Computed values

Within r²SCAN, ordered Sr2In0.5Al0.5 [P-1] is found to have a mean Bader charge (Sr) of 1.17 e, a mean Bader charge (In) of -2.74 e and a mean Bader charge (Al) of -1.95 e.

Ba2GdO6Pa [Fm-3m] was studied in r²SCAN, where its mean Bader charge (Ba) equals 1.60 e, its mean Bader charge (Gd) equals 2.12 e, its mean Bader charge (Pa) equals 2.89 e and its mean Bader charge (O) equals -1.37 e.

Within r²SCAN+U, MnO4SnZn [P4122] is found to have a mean Bader charge (Zn) of 1.38 e, a mean Bader charge (Mn) of 1.56 e, a mean Bader charge (Sn) of 2.35 e and a mean Bader charge (O) of -1.32 e.

BiBrTe [P3m1] was studied in r²SCAN+rVV10, where its mean Bader charge (Bi) equals 0.99 e, its mean Bader charge (Te) equals -0.40 e and its mean Bader charge (Br) equals -0.59 e.

Within r²SCAN, BaPd5 [P6/mmm] is found to have a mean Bader charge (Ba) of 1.31 e and a mean Bader charge (Pd) of -0.26 e.

Within r²SCAN+U, MgO10V4 [Pm] is found to have a mean Bader charge (Mg) of 1.77 e, a mean Bader charge (V) of 2.28 e and a mean Bader charge (O) of -1.09 e.

Ba2Au6AlGe [Immm] was studied in r²SCAN, where its mean Bader charge (Ba) equals 1.43 e, its mean Bader charge (Au) equals -0.88 e, its mean Bader charge (Al) equals 1.99 e and its mean Bader charge (Ge) equals 0.41 e.

GeSmTi [P4/nmm] was studied in r²SCAN, where its mean Bader charge (Sm) equals 1.27 e, its mean Bader charge (Ti) equals 0.85 e and its mean Bader charge (Ge) equals -2.12 e.

Hf4InGeC2 [P-6m2] was studied in r²SCAN, where its mean Bader charge (Hf) equals 1.66 e, its mean Bader charge (In) equals -0.94 e, its mean Bader charge (Ge) equals -1.16 e and its mean Bader charge (C) equals -2.28 e.

Cr9Ru4 [R-3m] was studied in r²SCAN, where its mean Bader charge (Cr) equals 0.30 e and its mean Bader charge (Ru) equals -0.67 e.

MnRh2W [P4/mmm] was studied in r²SCAN, where its mean Bader charge (W) equals 0.74 e, its mean Bader charge (Mn) equals 0.66 e and its mean Bader charge (Rh) equals -0.70 e.

CaCuSbSe3 [P21/m] was studied in r²SCAN, where its mean Bader charge (Ca) equals 1.51 e, its mean Bader charge (Cu) equals 0.29 e, its mean Bader charge (Sb) equals 1.10 e and its mean Bader charge (Se) equals -0.96 e.

Rb8Zr6GeBr20 [Fm-3m] was studied in r²SCAN+rVV10, where its mean Bader charge (Rb) equals 0.85 e, its mean Bader charge (Zr) equals 1.74 e, its mean Bader charge (Ge) equals -2.29 e and its mean Bader charge (Br) equals -0.75 e.

Within r²SCAN, As2CaNi2 [P-3m1] is found to have a mean Bader charge (Ca) of 1.39 e, a mean Bader charge (Ni) of 0.05 e and a mean Bader charge (As) of -0.75 e.

Within r²SCAN, In3NbPd12 [P4/mmm] is found to have a mean Bader charge (Nb) of 1.55 e, a mean Bader charge (Pd) of -0.34 e and a mean Bader charge (In) of 0.83 e.

C3SSc6 [P21/m] was studied in r²SCAN, where its mean Bader charge (Sc) equals 1.52 e, its mean Bader charge (C) equals -2.29 e and its mean Bader charge (S) equals -1.60 e.

Within r²SCAN, Be2Pd3Sr [P6/mmm] is found to have a mean Bader charge (Sr) of 1.37 e, a mean Bader charge (Pd) of -1.40 e and a mean Bader charge (Be) of 1.41 e.

Ac2ZnSnO6 [P21/c] was studied in r²SCAN, where its mean Bader charge (Zn) equals 1.37 e, its mean Bader charge (Ac) equals 2.28 e, its mean Bader charge (Sn) equals 2.50 e and its mean Bader charge (O) equals -1.41 e.

CO3RbTl [C2/m] was studied in r²SCAN, where its mean Bader charge (Rb) equals 0.89 e, its mean Bader charge (Tl) equals 0.71 e, its mean Bader charge (C) equals 2.31 e and its mean Bader charge (O) equals -1.30 e.

Within r²SCAN, Sr3ScTa2O9 [P-3m1] is found to have a mean Bader charge (Sr) of 1.63 e, a mean Bader charge (Sc) of 2.04 e, a mean Bader charge (Ta) of 2.83 e and a mean Bader charge (O) of -1.40 e.

Within r²SCAN, B2Fe2Gd [I4/mmm] is found to have a mean Bader charge (Gd) of 1.58 e, a mean Bader charge (Fe) of 0.17 e and a mean Bader charge (B) of -0.96 e.

Within r²SCAN, AgAu5Zn6 [Cmmm] is found to have a mean Bader charge (Ag) of -0.12 e, a mean Bader charge (Au) of -0.67 e and a mean Bader charge (Zn) of 0.58 e.

Within r²SCAN, Cu5Pd6Zn [Cmmm] is found to have a mean Bader charge (Pd) of -0.29 e, a mean Bader charge (Cu) of 0.24 e and a mean Bader charge (Zn) of 0.53 e.

Ni6PdSc12 [Im-3] was studied in r²SCAN, where its mean Bader charge (Sc) equals 1.26 e, its mean Bader charge (Ni) equals -1.89 e and its mean Bader charge (Pd) equals -2.83 e.